r2SCAN meta-GGA predicts that Zr2Mn17 [Cm] has a hull distance of 79 meV/atom, an E_coh per atom of 3.46 eV/atom, a DOS at E_F of 0.66 per eV per atom, a bare linear specific-heat coefficient γ_b of 29.8 mJ/(mol K²) and a calculated density of 6.34 g/cc. r2SCAN+U predicts that Ag3CrCl2F6 [C2/m] has a hull distance of 18 meV/atom, a DOS at E_F of 0.26 per eV per atom, a bare linear specific-heat coefficient γ_b of 7.3 mJ/(mol K²) and a calculated density of 4.91 g/cc. r2SCAN meta-GGA gives Ti4PdZn5 [P4/mmm] a hull distance of 63 meV/atom, an E_coh per atom of 3.31 eV/atom, a DOS at E_F of 0.39 per eV per atom, a bare linear specific-heat coefficient γ_b of 9.3 mJ/(mol K²) and a calculated density of 6.88 g/cc. r2SCAN meta-GGA predicts that Ti3NbGa2N2 [P3m1] has a hull distance of 63 meV/atom, an E_coh per atom of 5.67 eV/atom, a DOS at E_F of 0.48 per eV per atom, a bare linear specific-heat coefficient γ_b of 9.12 mJ/(mol K²) and a calculated density of 6.37 g/cc. r2SCAN meta-GGA gives Y3CoZn [P-1] a hull distance of 71 meV/atom, an E_coh per atom of 3.85 eV/atom, a DOS at E_F of 0.71 per eV per atom, a bare linear specific-heat coefficient γ_b of 8.35 mJ/(mol K²) and a calculated density of 5.38 g/cc. r2SCAN meta-GGA gives PdCuSn2 [P21/m] a hull distance of 75 meV/atom, an E_coh per atom of 3.81 eV/atom, a DOS at E_F of 0.32 per eV per atom, a bare linear specific-heat coefficient γ_b of 3.04 mJ/(mol K²), a calculated density of 9.06 g/cc and a ΔE_f with SOC of -0.173 eV/atom. r2SCAN meta-GGA predicts that IrSnGe [F-43m] has a hull distance of 81 meV/atom, an E_coh per atom of 4.96 eV/atom, a DOS at E_F of 0.44 per eV per atom, a bare linear specific-heat coefficient γ_b of 3.09 mJ/(mol K²), a calculated density of 10.88 g/cc and a ΔE_f with SOC of -0.190 eV/atom. r2SCAN+rVV10 gives FrCoAmS3 [Cmcm] a hull distance of 0.0 meV/atom, a DOS at E_F of 0.40 per eV per atom, a bare linear specific-heat coefficient γ_b of 5.64 mJ/(mol K²), a calculated density of 6.29 g/cc and a ΔE_f with SOC of -1.441 eV/atom. r2SCAN meta-GGA gives Mg5Pd6Si [Cmmm] a hull distance of 10 meV/atom, an E_coh per atom of 3.85 eV/atom, a DOS at E_F of 0.37 per eV per atom, a bare linear specific-heat coefficient γ_b of 10.6 mJ/(mol K²) and a calculated density of 7.13 g/cc. r2SCAN meta-GGA gives Ba2Pd6ZnAs [C2/m] a hull distance of 74 meV/atom, an E_coh per atom of 3.93 eV/atom, a DOS at E_F of 0.39 per eV per atom, a bare linear specific-heat coefficient γ_b of 9.1 mJ/(mol K²) and a calculated density of 8.01 g/cc. r2SCAN meta-GGA gives Ho4Ni13C4 [Cmmm] a hull distance of 0.0 meV/atom, a DOS at E_F of 0.47 per eV per atom, a bare linear specific-heat coefficient γ_b of 23.3 mJ/(mol K²) and a calculated density of 9.29 g/cc. r2SCAN meta-GGA gives ScTi3As2 [I4mm] a hull distance of 14 meV/atom, an E_coh per atom of 4.99 eV/atom, a DOS at E_F of 0.57 per eV per atom, a bare linear specific-heat coefficient γ_b of 8.10 mJ/(mol K²) and a calculated density of 5.55 g/cc. r2SCAN meta-GGA predicts that CaCuIn5 [P4/mmm] has a hull distance of 34 meV/atom, an E_coh per atom of 2.82 eV/atom, a DOS at E_F of 0.38 per eV per atom, a bare linear specific-heat coefficient γ_b of 6.30 mJ/(mol K²) and a calculated density of 6.81 g/cc. r2SCAN meta-GGA predicts that K4NaF6 [R-3c] has a hull distance of 49 meV/atom, an E_coh per atom of 3.53 eV/atom, a DOS at E_F of 0.93 per eV per atom, a bare linear specific-heat coefficient γ_b of 24.0 mJ/(mol K²) and a calculated density of 2.62 g/cc. r2SCAN meta-GGA predicts that Cu3AuZn4 [P4/mmm] has a hull distance of 11 meV/atom, an E_coh per atom of 2.75 eV/atom, a DOS at E_F of 0.27 per eV per atom, a bare linear specific-heat coefficient γ_b of 5.04 mJ/(mol K²), a calculated density of 10.14 g/cc and a ΔE_f with SOC of -0.135 eV/atom. r2SCAN meta-GGA predicts that Sc2TiRu2 [Cmmm] has a hull distance of 88 meV/atom, an E_coh per atom of 5.62 eV/atom, a DOS at E_F of 0.45 per eV per atom, a bare linear specific-heat coefficient γ_b of 5.35 mJ/(mol K²) and a calculated density of 6.16 g/cc.